1. Hf2V2GeSi in P4mm: DFT-r2SCAN heat of formation -0.74 eV per atom
2. Ag-Zn-Al compound Ag2Zn3Al2 in No. 12: DFT-r2SCAN heat of formation 0.03 eV per atom
3. Ag3TeF8 in No. 21: DFT-PBEsol heat of formation -1.38 eV per atom
4. indium aluminum gallium selenide In2AlGaSe4 in No. 5: DFT-PBEsol heat of formation -0.56 eV per atom
5. Hf0.75V0.25O2 in P21/c, random alloy: DFT-r2SCAN heat of formation -3.46 eV per atom
6. Hf-Ta-Ir compound HfTaIr6 in No. 225: DFT-PBEsol heat of formation -0.76 eV per atom
7. TiGa6 in I4/mmm: DFT-r2SCAN heat of formation -0.16 eV per atom
8. copper zinc germanide Cu6ZnGe2 in No. 189: DFT-r2SCAN heat of formation 0.06 eV per atom